First-principles data

We ran PBEsol+DMFT on W2Ni [I4/mcm] and found that its electronic specific heat coefficient C_el/T is 8.355 mJ/(mol K²).
We ran PBEsol+DMFT on FeMo3Hf2 [R-3m, No. 166] and found that its electronic specific heat coefficient C_el/T is 22.206 mJ/(mol K²).
When CuSr2O3 [Immm, No. 71] ((001)-plane biaxial strain: +2.4%) is calculated with PBEsol+DMFT, the electronic specific heat coefficient C_el/T is 2.472 mJ/(mol K²).
When CoIrPt4Al8 [C2/m] is calculated with PBEsol+DMFT, the electronic specific heat coefficient C_el/T is 5.66 mJ/(mol K²).
When Mn2W [Fd-3m, No. 227] is calculated with PBEsol+DMFT, the electronic specific heat coefficient C_el/T is 9.801 mJ/(mol K²).
When Co5Rh3 [P2/m, No. 10] is calculated with PBEsol+DMFT, the electronic specific heat coefficient C_el/T is 103.28 mJ/(mol K²).
When Zn2NiSc3 [P4/mmm, No. 123] is calculated with PBEsol+DMFT, the electronic specific heat coefficient C_el/T is 11.202 mJ/(mol K²).
We ran PBEsol+DMFT on Ni2InZn [I4/mmm] and found that its electronic specific heat coefficient C_el/T is 5.984 mJ/(mol K²).